Crystal & Space group & Method & Result \\
\hline
MgScInS4 & Imma & r²SCAN & field gradient Vzz (Mg) 0.50 ×10²¹ V/m²; field gradient's asymmetry (Mg) 0.01; quadrupole coupling size (Mg) 2.41 MHz; highest NQR line (Mg) 0.723 MHz; field gradient Vzz (Sc) -0.79 ×10²¹ V/m²; field gradient's asymmetry (Sc) 0.51 \\
Mn2AuS4 & Fd-3m & r²SCAN & field gradient Vzz (Mn) -0.98 ×10²¹ V/m²; field gradient's asymmetry (Mn) 0.00; quadrupole coupling size (Mn) 7.79 MHz; highest NQR line (Mn) 2.34 MHz; field gradient Vzz (Au) 0.00 ×10²¹ V/m²; field gradient Vzz (S) 3.42 ×10²¹ V/m² \\
InTeSe3 & P21/m & r2SCAN+rVV10 & field gradient Vzz (In) 2.52 ×10²¹ V/m²; field gradient's asymmetry (In) 0.25; quadrupole coupling size (In) 47.0 MHz; highest NQR line (In) 7.80 MHz; field gradient Vzz (Te) -57.7 ×10²¹ V/m²; field gradient's asymmetry (Te) 0.03 \\
C12H12Br2CdN2O2 & P-1 & r2SCAN+rVV10 & field gradient Vzz (N) -4.95 ×10²¹ V/m²; field gradient's asymmetry (N) 0.85; quadrupole coupling size (N) 2.44 MHz; highest NQR line (N) 2.35 MHz; field gradient Vzz (Cd) -3.06 ×10²¹ V/m²; field gradient's asymmetry (Cd) 0.50 \\